Compound	Method	Remark	Φ_m,vac (separated metal slab) [eV]	Unrelaxed work of separation [J/m^2]
crystalline HfMg/ZrO2, interfacial oxygen 2 nm⁻²	r²SCAN	a learned potential made the glass	3.750	3.594
largely disordered Tl3Ta on amorphous HfSiO4	r²SCAN	a learned potential made the glass	3.634	0.626
Ru3W on amorphous HfO2	r²SCAN	a learned potential made the glass	4.44	2.17